First-principles data

- InNi₃ [Pmmm, orthorhombic]: DFT-PBEsol unit cell volume 50.19 Å³, number of atoms in the cell 4, volume per atom 12.55 Å³
- CuBiSF₂ [Cmcm, orthorhombic]: DFT-r2SCAN unit cell volume 351.8 Å³, number of formula units Z 4, volume per atom 17.59 Å³
- Al₄Rh₂O₉ [P6₃/mcm, hexagonal]: DFT-HSE06 unit cell volume (30 atoms) 285.0 Å³
- HfSnSe₃S [Cm, monoclinic]: HSE06+D3(BJ) unit cell volume 570.3 Å³, number of atoms in the cell 24
- Al8P2As4BiSb [I-42m]: DFT-PBEsol unit cell volume 767.1 Å³, number of formula units Z 2
- RbKP₆ [I422, tetragonal]: DFT-HSE06 unit cell volume 539.3 Å³, number of formula units Z 2
- YPdAg₄ [F-43m, cubic]: optB86b-vdW unit cell volume 447.9 Å³, number of atoms in the cell 24
- Li₆TiSi [P-4m2, tetragonal]: DFT-r2SCAN unit cell volume (Z = 10) 1550 Å³
- BeZnSe₂ [Cm, monoclinic]: DFT-r2SCAN unit cell volume 159.8 Å³, number of atoms in the cell 8, volume per atom 19.97 Å³
- high quartz (SiO₂): DFT-PBE unit cell volume (9 atoms) 125.8 Å³, volume per atom 13.98 Å³
- CaCrF₄ [I4/mcm, tetragonal]: DFT-PBEsol unit cell volume 308.4 Å³, number of formula units Z 4, volume per atom 12.85 Å³
- NiSi [Pmmn, orthorhombic]: OFR2 unit cell volume 45.30 Å³, number of atoms in the cell 4, volume per atom 11.33 Å³